DFT results

## NbAl3/Ge (110)
r2SCAN with HSE06 band edges results
remark: this method failed its lab check
ΦBn: 0.48 eV
ΦBp: 0.18 eV

## R-3m PdCoO2(0001) on P213 RuSi(100)
r2SCAN+rVV10 with HSE06 band edges results
remark: this method failed a lab check: a barrier's change between two metals on one substrate
ΦBn: 0.42 eV
ΦBp: 0.28 eV

## TaIr/CdZnTe2 (110)
r2SCAN with HSE06 band edges results
remark: this method failed its lab check
ΦBn: 0.32 eV
ΦBp: 1.15 eV

## Cu (111) on top of ZrSe2 (0001)
r2SCAN+rVV10 with HSE06 band edges results
remark: this method failed a lab check: a barrier's change between two metals on one substrate
ΦBn: 0.142 eV
ΦBp: 0.703 eV

## Tm (0001) on top of MgF2 (100)
r2SCAN+rVV10 with HSE06 band edges results
remark: this method failed a lab check: a barrier's change between two metals on one substrate; 4f levels left out
ΦBn: 2.02 eV
ΦBp: 7.61 eV

## PtTe/BP (001)
r2SCAN with HSE06 band edges results
remark: this method failed its lab check
ΦBn: 1.28 eV
ΦBp: 0.67 eV

## 1L-PdSe2 on an Ir (111) electrode
r2SCAN+rVV10 with HSE06 band edges results
remark: the sheet didn't stay whole; this method failed a lab check: a barrier's change between two contacts, against spectra
ΦBn: 1.08 eV
ΦBp: 1.16 eV

## HfO2 (111) (baddeleyite structure) covered by Ir (111)
r2SCAN+rVV10 with HSE06 band edges results
ΦBn: 2.39 eV

## 1L-InSe on a Ti (0001) electrode
r2SCAN+rVV10 with HSE06 band edges results
remark: the sheet didn't stay whole; this method failed a lab check: a barrier's change between two contacts, against spectra
ΦBn: 1.03 eV
ΦBp: 1.38 eV

## Tm (10-10) on top of PrNbO4 (010)
r2SCAN+rVV10 with HSE06 band edges results
remark: this method failed a lab check: a barrier's change between two metals on one substrate; 4f levels left out
ΦBn: 0.391 eV
ΦBp: 4.85 eV

## ScPd2Ga/BAs (110)
r2SCAN with HSE06 band edges results
remark: this method failed its lab check
ΦBn: 1.46 eV
ΦBp: 0.30 eV

## In/AlSb (001)
r2SCAN with HSE06 band edges results
remark: this method failed a lab check: a barrier's change between two contacts on one III–V crystal; this method failed a lab check: a barrier's change between two nitrides or other such compounds on Si or Ge
ΦBn: 1.14 eV
ΦBp: 0.432 eV